Ca2Ga2Se2S3 [P-3m1] was studied in r²SCAN, where its minimal coincident interface area (MCIA) with Ge(001) at 2% tolerance equals 145 Å² and its ε_misfit on Ge(001) (best simple lattice match) equals 2.3 %.